First-principles data

When triclinic Ti₂O(PO₄)₂ (space group P1̄) (at 600 K) is calculated with DFT-r2SCAN, the isochoric heat capacity is 2.34 MJ/(m³ K).